1. trimanganese silicide (Mn₃Si) (space group Fm3̄m), (110) face: RPBE adsorption energy of N by RPBE -1.11 eV